DFT results

| compound | symmetry | theory | result |
|---|---|---|---|
| Cs3RbSe2 | Ibam | r2SCAN | cell volume V (24 atoms) 1162 Å³ |
| In3AlSb4 | Amm2 | r2SCAN | cell volume V (16 atoms) 538.9 Å³ |
| NaCuNb₂O₆ | R3 | MACE-MPA-0 (machine-learned potential) | cell volume V (hexagonal axes) 361.8 Å³; number of atoms in the cell 30; volume per atom 12.06 Å³ |
| Al3Ga2P3As2 | R3m | GFN1-xTB (tight binding) | cell volume V (hexagonal axes) 660.3 Å³; number of atoms in the cell 30 |
| Sc₃GaAl₂N₆ | P3m1 | SCAN+rVV10 | cell volume V 150.1 Å³; number of atoms in the cell 12 |
| Ca₂Ga₂O₅ | Ima2 | r2SCAN | cell volume V (36 atoms) 438.4 Å³ |
| KTlWO₄ | C2/c | r²SCAN+rVV10 | cell volume V (Z = 4) 496.4 Å³; volume per atom 17.73 Å³ |
| EuRh₅InAs₂ | P4/mmm | r2SCAN | cell volume V (Z = 1) 151.2 Å³ |
| Sn₂SSe | R-3m | PBEsol | cell volume V (hexagonal axes, 12 atoms) 299.6 Å³; volume per atom 24.96 Å³ |
| wolframite-type indium orthovanadate | P2/c | r2SCAN | cell volume V (12 atoms) 131.8 Å³ |
| TaN | P63/mmc | PBEsol | cell volume V 42.39 Å³; number of atoms in the cell 4 |
| W2MoSi4Ge2 | C2 | PET-MAD-S 1.6+D3(BJ) (machine-learned potential) | cell volume V 244.4 Å³; number of formula units Z 2 |
| Y₂Zr₂Rh₃ | R-3m | BEEF-vdW | cell volume V (hexagonal axes) 453.9 Å³; number of formula units Z 3 |
| In4AsSb3 | Amm2 | LDA | cell volume V (16 atoms) 508.0 Å³ |
| YbLa2O4I | P4/mmm | PET-OMat-S (machine-learned potential) | cell volume V 157.8 Å³; number of atoms in the cell 8 |
| CaCu6Si2 | P4/mmm | HSE06 | cell volume V 130.4 Å³; number of atoms in the cell 9 |